CsNaTl2Br8 (I-4)
functional: r2SCAN+rVV10
computed minimum direct band gap: 1.90 eV
bandgap calculated with spin–orbit coupling (SOC): 1.82 eV